Calculated properties

At the r2SCAN level, Ba5Dy8Zn4O21 (I4/m, #87) shows an electron–LO-phonon coupling constant αe of 4.24, a polaron binding energy E_pol (electron) of 266 meV, a dimensionless Fröhlich hole–phonon coupling constant of 3.60, a hole polaron binding energy of 224 meV and an average longitudinal optical (LO) phonon energy of 59 meV. At the r2SCAN level, Y3O4Br (Cmcm) shows an electron–LO-phonon coupling constant αe of 2.35, a polaron binding energy E_pol (electron) of 115 meV, a polaron mass for electrons of 0.75 m₀, a dimensionless Fröhlich hole–phonon coupling constant of 4.91, a hole polaron binding energy of 250 meV and an average longitudinal optical (LO) phonon energy of 47 meV.